| Formula | Symmetry | System | Method | Density-of-states mass of the electrons in HSE06 [mₑ] |
|---|---|---|---|---|
| CuIn3Sb2Te2 | P-4m2 | carriers: electrons | HSE06 with spin-orbit coupling where it matters, at 300 K | 0.04 |